Formula & Space group & Theory & Interlayer binding energy without relaxation of the isolated layer [meV/Å^2] & Repeat distance per layer in the bulk [Å] & Shortest interlayer contact distance d$_{min}$ [Å] \\
\hline
Bi2InS4Cl & C2/m & r²SCAN+rVV10 & 47.9 & 4.07 & 3.13 \\